First-principles data

fcc Co(100)/Ag₃Sn(100) interface / r²SCAN+rVV10 / work per unit area to separate the interface into two free surfaces 2.70 J/m2 / minimum atom–atom distance between film and substrate 2.59 Å / CPD -0.12 eV
TaMoN(001)/MgGeP₂(110) interface / r²SCAN+rVV10 (remark: this method failed a lab check: work of separation) / work per unit area to separate the interface into two free surfaces 1.30 J/m2
Al₃Sc(111) in contact with Si-ended W5Si3-type W₅Si₃(110) / r²SCAN+rVV10 / reversible work per unit area to separate the interface into two free surfaces 2.39 J/m2 / min(W_sep, 2γ_metal) 2.39 J/m2 / contact angle θ 54 degrees / interfacial spacing d 1.88 Å
In₂Se₃(101̄0)/Rb₂PbCl₆(110) interface / r²SCAN+rVV10 / work per unit area to separate the interface into two free surfaces 0.47 J/m2 / minimum atom–atom distance between film and substrate 2.44 Å / interface dipole -0.23 eV
V₈N(110)/NiO(100) interface / r²SCAN+rVV10 (remark: this method failed a lab check: work of separation) / work per unit area to separate the interface into two free surfaces 4.04 J/m2
Pm-3m BaNbO3(100) on Im-3m Fe(100) / r²SCAN+rVV10 / work per unit area to separate the interface into two free surfaces 3.43 J/m2 / minimum atom–atom distance between film and substrate 1.96 Å / CPD -1.36 eV
SrN₂O₆(100)/CaH₂(100) interface / r²SCAN+rVV10 / work per unit area to separate the interface into two free surfaces 0.49 J/m2 / minimum atom–atom distance between film and substrate 2.38 Å / interface dipole 0.11 eV
ScPd₃(100)/ZnRh₂O₄(100) interface / r²SCAN+rVV10 (remark: this method failed a lab check: work of separation) / work per unit area to separate the interface into two free surfaces 4.13 J/m2
P6/mmm TaB2(10-12) on P42/mnm MgF2(110) / r²SCAN+rVV10 (remark: this method failed a lab check: work of separation) / work per unit area to separate the interface into two free surfaces 1.26 J/m2
GeSb₂Te₄(0001)/HfSe₂(0001) interface / r²SCAN+rVV10 / work per unit area to separate the interface into two free surfaces 0.25 J/m2 / minimum atom–atom distance between film and substrate 3.66 Å / interface dipole -0.22 eV
P63/mmc InGaO3(0001) on Fd-3m Ge(111), fit 2 / r²SCAN+rVV10 / work per unit area to separate the interface into two free surfaces 1.52 J/m2 / minimum atom–atom distance between film and substrate 1.86 Å / interface dipole -0.865 eV
α-W(100)/Cu₂HgSiS₄(110) interface / r²SCAN+rVV10 (remark: this method failed a lab check: work of separation) / work per unit area to separate the interface into two free surfaces 2.79 J/m2
PtSi(100)/Fe₃Si(111) interface / r²SCAN+rVV10 / work per unit area to separate the interface into two free surfaces 4.56 J/m2 / minimum atom–atom distance between film and substrate 2.28 Å / CPD 1.26 eV
tetragonal YSi₂(103)/AlNbO₄(001) interface / r²SCAN+rVV10 (remark: this method failed a lab check: work of separation) / work per unit area to separate the interface into two free surfaces 0.45 J/m2
LiPd(101̄0)/LaYO₃(100) interface / r²SCAN+rVV10 (remark: this method failed a lab check: work of separation) / work per unit area to separate the interface into two free surfaces 1.49 J/m2
LaVO₄(010)/InSe(0001) (P6̄m2) interface / r²SCAN+rVV10 / work per unit area to separate the interface into two free surfaces 0.27 J/m2 / minimum atom–atom distance between film and substrate 3.06 Å / interface dipole 0.15 eV
MnTiO₃(101̄4)/cubic CdSe(110) interface / r²SCAN+rVV10 / work per unit area to separate the interface into two free surfaces 0.62 J/m2 / minimum atom–atom distance between film and substrate 2.23 Å / interface dipole -0.22 eV
CuPd(110) in contact with sinoite-type Si₂N₂O(110) / r²SCAN+rVV10 (remark: this method failed its lab check) / reversible work per unit area to separate the interface into two free surfaces 1.94 J/m2 / min(W_sep, 2γ_metal) 1.94 J/m2 / contact angle θ 90 degrees
PtGe₂(010)/Rh(110) interface / r²SCAN+rVV10 / work per unit area to separate the interface into two free surfaces 3.75 J/m2 / minimum atom–atom distance between film and substrate 2.35 Å / CPD 0.0572 eV
P21/m ZrS3(001) on Fm-3m GeTe(110) / r²SCAN+rVV10 / work per unit area to separate the interface into two free surfaces 0.283 J/m2 / minimum atom–atom distance between film and substrate 3.53 Å / interface dipole 0.121 eV
hexagonal CdS(0001)B/InAs(111)A interface / r²SCAN+rVV10 / work per unit area to separate the interface into two free surfaces 1.70 J/m2 / minimum atom–atom distance between film and substrate 2.54 Å / interface dipole 0.44 eV
CeO₂(111)/RbErO₂(0001) interface / r²SCAN+rVV10 / work per unit area to separate the interface into two free surfaces 0.41 J/m2 / minimum atom–atom distance between film and substrate 2.96 Å / interface dipole 2.78 eV
Pd(111) on CaZrO3(001) (orthorhombic perovskite structure) / r²SCAN+rVV10 (remark: this method failed a lab check: a work of adhesion's change between two substrates) / reversible work per unit area to separate the interface into two free surfaces 1.35 J/m2 / min(W_sep, 2γ_metal) 1.35 J/m2 / contact angle θ 107 degrees
I41/a CaZnF4(101) on I-42d CuInS2(101) / r²SCAN+rVV10 / work per unit area to separate the interface into two free surfaces 1.14 J/m2 / minimum atom–atom distance between film and substrate 2.11 Å / interface dipole 0.191 eV
R-3 CaPtF6(01-12) on I-42d AgAlTe2(101) / r²SCAN+rVV10 / work per unit area to separate the interface into two free surfaces 0.83 J/m2 / minimum atom–atom distance between film and substrate 1.70 Å / interface dipole 0.56 eV
CaZn₂As₂(101̄1)/NaCl(100) interface / r²SCAN+rVV10 / work per unit area to separate the interface into two free surfaces 0.39 J/m2 / minimum atom–atom distance between film and substrate 2.69 Å / interface dipole 0.60 eV
Ir(001) in contact with B-type pentoxide-type Ta₂O₅(110) / r²SCAN+rVV10 (remark: this method failed a lab check: a work of adhesion's change between two substrates) / reversible work per unit area to separate the interface into two free surfaces 1.44 J/m2 / min(W_sep, 2γ_metal) 1.44 J/m2 / contact angle θ 127 degrees
PbS(111)/MgCl₂(0001) interface / r²SCAN+rVV10 / work per unit area to separate the interface into two free surfaces 0.129 J/m2 / minimum atom–atom distance between film and substrate 3.44 Å / interface dipole 0.192 eV
P-4m2 InGaP2(112) [zincblende (110)] on F-43m DyNiSb(110) / r²SCAN+rVV10 / work per unit area to separate the interface into two free surfaces 1.51 J/m2 / minimum atom–atom distance between film and substrate 2.22 Å / interface dipole 1.09 eV
SrTiO₃(100)/TbN(100) interface / r²SCAN+rVV10 / work per unit area to separate the interface into two free surfaces 1.39 J/m2 / minimum atom–atom distance between film and substrate 1.99 Å / interface dipole 1.47 eV
NiAl(110) in contact with pseudobrookite-type Ta₃N₅(011) / r²SCAN+rVV10 (remark: this method failed its lab check) / reversible work per unit area to separate the interface into two free surfaces 1.68 J/m2 / min(W_sep, 2γ_metal) 1.68 J/m2 / contact angle θ 99 degrees
TaS₂(0001)/cubic BN(110) interface / r²SCAN+rVV10 (remark: this method failed a lab check: work of separation) / work per unit area to separate the interface into two free surfaces 0.34 J/m2